Compound; Space group; Theory; Result
AlSn₂Bi; Pmn2₁; r²SCAN+rVV10; conventional cell volume (Z = 20) 2672 Å³
SnZn₃S₄; Pm; rev-vdW-DF2; "unit cell volume (Z = 1) 192.9 Å³; volume per atom 24.11 Å³"
Sr₄Sn₃O₁₀; I4/mmm; r2SCAN meta-GGA; "cell volume 475.0 Å³; number of formula units Z 2"
Y3PdZn3; Imm2; r2SCAN meta-GGA; "volume of the unit cell 308.8 Å³; number of formula units Z 2"